[rev-vdW-DF2] TiAgZnAl (F-43m): cell volume = 255.9 Å³, number of formula units Z = 4
[r2SCAN] HgBe4Te5 (I-4): cell volume = 494.6 Å³, number of formula units Z = 2
[vdW-DF3-opt2] HfTeS4 (C2/m): cell volume = 279.9 Å³, number of atoms in the cell = 12
[HSE06] forsterite (magnesium orthosilicate) (Pnma): cell volume (Z = 4) = 290.1 Å³
[r2SCAN] ZnGa2SeS3 (Cm): cell volume (Z = 2) = 302.5 Å³, volume per atom = 21.60 Å³
[r2SCAN+rVV10] Au6Cu5In (P2/m): cell volume (12 atoms) = 181.2 Å³
[r2SCAN] ZrNi2Ga5 (I4/mmm): cell volume (Z = 2) = 232.0 Å³
[r2SCAN] Sc6Se5 (C2/m): cell volume (Z = 2) = 467.5 Å³
[r2SCAN] MoPt2-type WPt2: cell volume (6 atoms) = 90.99 Å³
[HSE06] NiCu4 (I4/m): cell volume (Z = 2) = 115.9 Å³
[r2SCAN+D3(BJ)+SOC] Hf2Ir (I4/mmm): cell volume = 110.0 Å³, number of atoms in the cell = 6
[PBE] NbMo (P2/m): cell volume (Z = 3) = 101.8 Å³, volume per atom = 16.97 Å³
[SevenNet-0 (machine-learned potential)] NaScS2O8 (P-3m1): cell volume = 167.6 Å³, number of atoms in the cell = 12, volume per atom = 13.96 Å³
[PBE+D3(BJ)] lithium aluminum disulfide (R3m): cell volume (hexagonal axes) = 228.7 Å³, number of formula units Z = 3
[r2SCAN+rVV10] MgCdIn4Se4S4 (F-43m): cell volume (56 atoms) = 1360 Å³
[PET-OMAD-S+D3(BJ) (machine-learned potential)] SnSi2C3 (P3m1): cell volume = 71.46 Å³, number of formula units Z = 1, volume per atom = 11.91 Å³
[OFR2] Sr2Zn4GeSi3 (P-4m2): cell volume = 190.1 Å³, number of atoms in the cell = 10
[r2SCAN+rVV10] xenon difluoride (I4/mmm): cell volume = 120.9 Å³, number of atoms in the cell = 6
[PET-OMAD-S (machine-learned potential)] SrAg2Si2 (I4/mmm): cell volume (Z = 2) = 195.3 Å³, volume per atom = 19.53 Å³
[r2SCAN+U] KY2NiO4 (C2/m): cell volume = 251.0 Å³, number of formula units Z = 2
[r2SCAN] TiIrSi (P-6m2): cell volume = 43.00 Å³, number of formula units Z = 1, volume per atom = 14.33 Å³
[r2SCAN] Ba3InO4F (I4/mcm): cell volume = 653.0 Å³, number of formula units Z = 4
[r2SCAN] lanthanum diantimonide (P4/nmm) (remark: doubtful: it relaxed to a cell whose proportions differ from the given one's by over 8%): cell volume = 186.8 Å³, number of formula units Z = 2
[SevenNet-l3i5+D3(BJ) (machine-learned potential)] aluminum arsenate (C2221): cell volume (24 atoms) = 352.0 Å³